Simulation summary

formula; symmetry; theory; mean atomic volume [A^3/atom]
tetragonal AgAsIn2S2; I-4m2; DFT-LDA; 24.4